First-principles data

Q: What does r²SCAN+U give for Lu2 Mn2 O5 (Pnnm)?
A: The conventional cell volume (18 atoms) is 236.2 Å³.

Task: estimate the r²SCAN+U result for Cr1 O6 Sb1 Th1 (P-31c).
Answer: volume of the conventional unit cell 233.8 Å³ and number of atoms in the cell 18